Simulation summary

r²SCAN predicts that diffusion of interstitial Ge in zinc-blende ZnSe (q = +2) (remark: this method missed its lab check) has an energy barrier for migration in three dimensions of 0.83 eV.
HSE06 on a learned potential's paths gives Ba vacancy diffusion in orthorhombic BaNiO2 in No. 63 (ion charge: 2, path: the easiest) an activation energy for migration of 1.53 eV.
r²SCAN predicts that Li vacancy diffusion in rock-salt lithium bromide (q = -1) has a migration barrier for a nearest-neighbor hop of 3.87 Å of 0.37 eV.
HSE predicts that migration of the Ca_{Be}–V_{Be} pair in wurtzite beryllium oxide in No. 186 (q = -2) has a migration barrier in the (0 0 1) plane of 2.23 eV.
HSE gives diffusion of interstitial In in diamond-cubic carbon in No. 227 (q = +1) (remark: In r2SCAN a form with the displaced host atom further from the guest, or the host further rearranged, lies up to 0.6 eV below the lowest compact form; At the highest saddle the closed shell isn't the lowest electronic state; If the spin changes on the way, to 2 unpaired electrons, the barrier in r2SCAN could be as low as 4.68 eV; If the spin changes on the way, to 2 unpaired electrons, the barrier in HSE06 could be as low as 4.81 eV) a 3D migration energy barrier Em of 4.95 eV.
r²SCAN gives Mg migration by the interstitial mechanism in WSe2 in P63/mmc (bulk 2H, charge +2) a migration barrier in the (0 0 1) plane of 1.01 eV.
r²SCAN on a learned potential's paths predicts that Zn vacancy diffusion in rhombohedral CdZn4Se5 in No. 160 (ion charge: 2, path: the easiest) has an activation energy for migration of 1.27 eV.
r²SCAN predicts that diffusion of interstitial N in anatase titanium dioxide in No. 141 (q = +3) has a 3D migration energy barrier Em of 1.64 eV.
r²SCAN gives Ta migration by the interstitial mechanism in Ge (diamond-cubic, charge +1, unpaired electrons: 2) an energy barrier for migration in three dimensions of 1.11 eV.
r²SCAN gives diffusion of interstitial La in wurtzite zinc oxide in No. 186 (q = +3) (remark: In r2SCAN a form with the displaced host atom further from the guest, or the host further rearranged, lies up to 0.5 eV below the lowest compact form) a 3D migration energy barrier Em of 1.25 eV.
r²SCAN gives Pd migration by the vacancy mechanism in NiSi2 in Fm-3m (fluorite-type, on Ni's site, paired with a vacancy of Ni) (remark: In r2SCAN the search met a form with two or more host atoms on other elements' sites, 2.0 eV under the path's top) a 3D migration energy barrier Em of 3.23 eV and an energy at the top of the highest solute-atom jump of 3.21 eV.
r²SCAN on a learned potential's paths gives In vacancy diffusion in hexagonal InGaO3 (ion charge: 3, path: the easiest) an activation energy for migration of 2.39 eV.
r²SCAN predicts that Ta migration by the interstitial mechanism in Si in Fd-3m (diamond-cubic, charge +1, unpaired electrons: 2) has a 3D migration energy barrier Em of 2.34 eV.
r²SCAN on a learned potential's paths predicts that Ge migration by the interstitial mechanism in CaPtGe2 in Immm (path: the easiest) has an activation energy for migration of 0.60 eV.
HSE predicts that diffusion of interstitial Ca in ordered zinc-blende SiGe (q = +2) has an energy barrier for migration in three dimensions of 1.57 eV.
RPA+ on HSE06's orbitals gives diffusion of interstitial La in β-silicon nitride (q = +3) (remark: this method missed its lab check) a diffusion barrier along [0 0 1] of 0.34 eV.
HSE predicts that diffusion of interstitial B in bixbyite scandium oxide in No. 206 (q = +3) has a 3D migration energy barrier Em of 2.34 eV.
HSE06 on a learned potential's paths gives Se migration by the interstitial mechanism in Cd4TeSe3 in P-43m (path: the easiest) an activation energy for migration of 0.50 eV.
HSE predicts that diffusion of interstitial Ti in rock-salt magnesium oxide in No. 225 (q = +4) (remark: In r2SCAN another form that isn't compact lies up to 0.3 eV below the one that the barrier counts from) has a 3D migration energy barrier Em of 2.42 eV.
HSE gives W migration by the interstitial mechanism in GeO2 (rutile, charge +6) (remark: r2SCAN's barrier changed by -0.87 eV from the smaller supercell to the larger, so it may not be converged in the cell's size; In r2SCAN a form with the displaced host atom further from the guest, or the host further rearranged, lies up to 0.9 eV below the lowest compact form; this method missed its lab check) a diffusion barrier along [0 0 1] of 1.82 eV.
RPA+ on r²SCAN's orbitals predicts that migration of the F_{O}–V_{O} pair in polar orthorhombic hafnium oxide (q = +1) (remark: At the highest saddle the closed shell isn't the lowest electronic state; If the spin changes on the way, to 2 unpaired electrons, the barrier in r2SCAN could be as low as 2.42 eV; If the spin changes on the way, to 2 unpaired electrons, the barrier in HSE06 could be as low as 2.57 eV; In r2SCAN, in the smaller cell, this record's own spin lies at only 1.73 eV at the highest saddle of the path with 2 unpaired electrons; r2SCAN's gap at that k-point is only 0.37 eV in one structure, and the RPA is unsure at small gaps; this method missed its lab check) has a diffusion barrier along [0 0 1] of 2.69 eV.
RPA+ on HSE06's orbitals predicts that diffusion of interstitial Na in garnet YAG (q = +1) (remark: this method missed its lab check) has a diffusion barrier along [1 -1 1] of 0.42 eV.